Simulation summary

Within r2SCAN+rVV10 with HSE06 band edges, a phosphorus vacancy defect (VP) in Sr2CaP2 (Ibam) is found to have an emission width at 300 K (electron capture at charge +2) of 0.32 eV.

Within r2SCAN+rVV10 with HSE06 band edges, Cl on Se's site in GaSe (C2/m) (site 4i at 0.04 0 0.33) is found to have an emission width at 300 K (hole capture at charge -1) of 0.50 eV.

A lithium dopant on a strontium site (LiSr) in Ba2SrSeO6 (Fm-3m) was studied in r2SCAN with HSE06 band edges, where its emission width at 300 K (electron capture at charge 0) equals 0.64 eV.

Within r2SCAN with HSE06 band edges, a nitrogen dopant on an oxygen site (NO) in LiCl·H2O (Cmcm) (remark: further charges may be stable) is found to have an emission width at 300 K (electron capture at charge 0) of 0.78 eV.

Within r2SCAN with HSE06 band edges, a sulfur-on-zinc antisite (SZn) in HgZnS2 (Cm) (Wyckoff site 2a, x = 0.49, y = 0, z = 0.48) (remark: further charges may be stable) is found to have an emission width at 300 K (electron capture at charge +1) of 0.35 eV.

Within DD-RSH-CAM, an aluminum dopant on a lithium site (AlLi) in ferroelectric LiNbO3 (R3c) (remark: further charges may be stable) is found to have an emission width at 300 K (hole capture at charge +1) of 0.69 eV.

Hydrogen at an interstitial site (H_i) in BaSrCu2Se2F2 (P4mm) was studied in r2SCAN with HSE06 band edges, where its emission width at 300 K (hole capture at charge -1) equals 0.37 eV.

Within r2SCAN with HSE06 band edges, a lithium dopant on a zinc site (LiZn) in ZnBeSi2N4 (I-4) (remark: further charges may be stable) is found to have an emission width at 300 K (electron capture at charge 0) of 0.64 eV.

Within r2SCAN with HSE06 band edges, an aluminum dopant on a hafnium site (AlHf) in BaHf2O5 (C2/m) (lattice site 4i, frac. coords [0.29, 0, 0.13]) is found to have an emission width at 300 K (electron capture at charge 0) of 0.81 eV.

A fluorine dopant on a sulfur site (FS) in WMoS4 (Amm2) (Wyck. 4d, x/a = 0, y/b = 0.12, z/c = 0.33) was studied in r2SCAN+rVV10 with HSE06 band edges, where its emission width at 300 K (electron capture at charge +1) equals 0.29 eV.

A sulfur vacancy defect (VS) in orthorhombic Bi2S3 (4c lattice site at (0.21, 0.25, 0.31) in reduced coordinates) was studied in r2SCAN+rVV10 with HSE06 band edges (remark: further charges may be stable), where its emission width at 300 K (hole capture at charge 0) equals 0.46 eV.

Within r2SCAN with HSE06 band edges, a bismuth dopant on a silicon site (BiSi) in β-Si3N4 is found to have an emission width at 300 K (electron capture at charge 0) of 0.72 eV.

A sulfur dopant on a chlorine site (SCl) in antifluorite K2PtCl6 (Fm-3m) was studied in r2SCAN+rVV10 with HSE06 band edges, where its emission width at 300 K (hole capture at charge -1) equals 0.40 eV.

As on Ge's site in Sc2GeSe4 (Fd-3m) was studied in r2SCAN+rVV10 with HSE06 band edges (remark: further charges may be stable), where its emission width at 300 K (electron capture at charge +1) equals 0.25 eV.

Within r2SCAN with HSE06 band edges, a lutetium vacancy defect (VLu) in Lu2WO6 (P2_12_12_1) (Wyckoff site 4a, x = 0.01, y = 0.1, z = 0.47) (remark: further charges may be stable) is found to have an emission width at 300 K (electron capture at charge -2) of 0.70 eV.

The mercury self-interstitial (Hg_i) in MgHgO2 (R-3m) was studied in r2SCAN with HSE06 band edges, where its emission width at 300 K (hole capture at charge +1) equals 0.46 eV.

A beryllium dopant on an aluminum site (BeAl) in Mg3Al2Si3O12 (Ia-3d) was studied in r2SCAN with HSE06 band edges (remark: further charges may be stable), where its emission width at 300 K (electron capture at charge 0) equals 0.88 eV.

Within r2SCAN with HSE06 band edges, a silicon dopant on a phosphorus site (SiP) in red ZnP2 (8b (0.18, 0.7, 0.44)) (remark: further charges may be stable) is found to have an emission width at 300 K (electron capture at charge 0) of 0.22 eV.

Within r2SCAN with HSE06 band edges, N on O's site in T-YTaO4 (I41/a) (remark: further charges may be stable) is found to have an emission width at 300 K (electron capture at charge 0) of 0.71 eV.

Within r2SCAN with HSE06 band edges, a zirconium dopant on a lanthanum site (ZrLa) in orthorhombic perovskite LaTmO3 is found to have an emission width at 300 K (hole capture at charge 0) of 0.67 eV.

The titanium self-interstitial (Ti_i) in anatase TiO2 (I4_1/amd) was studied in r2SCAN with HSE06 band edges (remark: further charges may be stable), where its emission width at 300 K (hole capture at charge +3) equals 0.64 eV.

A potassium dopant on a barium site (KBa) in BaWO4 (P2_1/c) (on the 4e position, fractional coordinates 0.5, 0.56, 0.85) was studied in r2SCAN with HSE06 band edges, where its emission width at 300 K (electron capture at charge 0) equals 0.77 eV.

Within r2SCAN with HSE06 band edges, an oxygen vacancy defect (VO) in Ba2LaTaO6 (C2/m) (Wyckoff 8j, x = 0.04, y = 0.27, z = 0.31) (remark: further charges may be stable) is found to have an emission width at 300 K (hole capture at charge +1) of 0.60 eV.

An aluminum-on-copper antisite (AlCu) in Cu2Al2TeS3 (C2) was studied in r2SCAN with HSE06 band edges (remark: further charges may be stable), where its emission width at 300 K (hole capture at charge 0) equals 0.45 eV.

A gadolinium dopant on a silicon site (GdSi) in zinc-blende GeSi was studied in r2SCAN with HSE06 band edges, where its emission width at 300 K (hole capture at charge -1) equals 0.28 eV.

A nitrogen dopant on an oxygen site (NO) in BaNb2O6 (Pbam) (4h position, fractional coordinates 0.11, 0.8, 0.5) was studied in r2SCAN with HSE06 band edges, where its emission width at 300 K (electron capture at charge 0) equals 0.71 eV.

Within r2SCAN+rVV10 with HSE06 band edges, an arsenic dopant on a sulfur site (AsS) in Zn2P2S6 (C2/m) (Wyckoff 8j, x = 0.25, y = 0.33, z = 0.25) (remark: further charges may be stable) is found to have an emission width at 300 K (electron capture at charge 0) of 0.38 eV.

A scandium dopant on a magnesium site (ScMg) in Mg2(SeO3)F2 (Pnma) was studied in r2SCAN with HSE06 band edges (remark: further charges may be stable), where its emission width at 300 K (hole capture at charge -1) equals 0.72 eV.

Within r2SCAN with HSE06 band edges, O vacancy in ZnRh2O4 (Fd-3m) is found to have an emission width at 300 K (hole capture at charge -1) of 0.37 eV.

Within r2SCAN with HSE06 band edges, a zirconium dopant on an yttrium site (ZrY) in Y3GaS6 (Cmc2_1) (Wyckoff site 4a, x = 0, y = 0.1, z = 0) is found to have an emission width at 300 K (hole capture at charge 0) of 0.31 eV.

The oxygen self-interstitial (O_i) in Ca5ZnO6 (C2/m) was studied in r2SCAN with HSE06 band edges, where its emission width at 300 K (hole capture at charge -1) equals 0.81 eV.

Within r2SCAN with HSE06 band edges, a nickel dopant on an aluminum site (NiAl) in Al2AsP (P-4m2) is found to have an emission width at 300 K (electron capture at charge 0) of 0.27 eV.